* Sr [Im-3m, No. 229]: PET-OMAD-S (machine-learned potential) volume of the unit cell (2 atoms) 102.1 Å³
* HgMn3S2Se2 [R3m, No. 160]: r²SCAN (remark: not the ground state) volume of the unit cell (hexagonal axes, 24 atoms) 599.2 Å³
* elpasolite AlF6K2Li: r2SCAN+rVV10 volume of the unit cell 469.2 Å³, number of formula units Z 4
* intermetallic MgZrGa2 [P4/mmm, No. 123]: GGA-PBEsol volume of the unit cell (4 atoms) 69.96 Å³
* Cu3Si [P63/mmc]: r2SCAN+SOC volume of the unit cell 93.21 Å³, number of formula units Z 2, volume per atom 11.65 Å³
* Ga2NP [P4/mmm, No. 123]: OFR2 volume of the unit cell 53.00 Å³, number of atoms in the cell 4, volume per atom 13.25 Å³
* AsIn6P3Sb2 [P3m1, No. 156]: r²SCAN volume of the unit cell (12 atoms) 350.3 Å³
* zinc-blende AlAs: GGA-PBE volume of the unit cell (Z = 4) 188.4 Å³
* C5Si4Ta [P3m1, No. 156]: GGA-PBEsol volume of the unit cell (10 atoms) 110.9 Å³, volume per atom 11.09 Å³
* Sc2ZrC4 (scandium zirconium carbide) [P4/mmm, No. 123]: GGA-PBEsol volume of the unit cell (Z = 1) 81.62 Å³
* Na2Pt3Se4 [Fmmm]: PET-OMat-S (machine-learned potential) (remark: doubtful: it relaxed to a cell whose proportions differ from the given one's by over 8%) volume of the unit cell 848.1 Å³, number of atoms in the cell 36
* Mg2Ir12Si7 [P-6]: r²SCAN volume of the unit cell (Z = 1) 306.0 Å³
* hcp Ho: r2SCAN+D3 volume of the unit cell (2 atoms) 62.06 Å³
* intermetallic AuZn5 [P-62m, No. 189]: PET-OMat-S (machine-learned potential) volume of the unit cell (6 atoms) 91.72 Å³
* KNaMgTe2 (potassium sodium magnesium telluride) [P-1, No. 2]: GGA-PBE volume of the unit cell 357.2 Å³, number of formula units Z 2, volume per atom 35.72 Å³
* Na3AlS3 [C2]: r2SCAN+rVV10 volume of the unit cell 623.6 Å³, number of formula units Z 4, volume per atom 22.27 Å³